Compound	Symmetry	Case	Method	Remark	Result
B1 CaO	-	point defect V_O	r²SCAN with HSE06 band edges	further charges may be stable	free-to-bound emission linewidth at 300 K (electron capture in charge state +2) 0.55 eV
BiLaO6Sr2	R-3	-	r²SCAN	-	frequency of the highest phonon mode 638 cm⁻¹; average phonon frequency 263 cm⁻¹; first-moment Debye temperature 504 K; largest frequency gap in the phonon band structure 90 cm⁻¹; vibrational zero-point energy 48.8 meV/atom; specific heat cv at 298 K 0.342 J g⁻¹ K⁻¹
GaO6RhZn3	R3m	-	r²SCAN	-	electron Fröhlich coupling constant 0.895; conduction-band polaron binding energy 55 meV; electron-polaron mass m_pol 0.40 m0; average ħω_LO 61 meV
forsterite (Mg2O4Si)	Pnma	neutral point defect V_O, O-rich chemical potential, lattice site 4c, frac. coords. [0.41, 0.25, 0.27]	r²SCAN	-	E_f 6.42 eV